DFT results

ErEuLiS₃ [C2/m] by r²SCAN => volume of the conventional unit cell 515.5 Å³, number of formula units Z 4, volume per atom 21.48 Å³